DFT results

## TaIrZn (Cmcm, No. 63)
r2SCAN meta-GGA results
interband ε2 (3 eV): 18
interband ε2 (5 eV): 12

## Hf₅Ir₂In₄ (Pbam, No. 55)
r2SCAN meta-GGA results
electrons per atom (filled shells, In 5p): 2.3
band centre from the Fermi level (filled shells, In 5p): -3.38 eV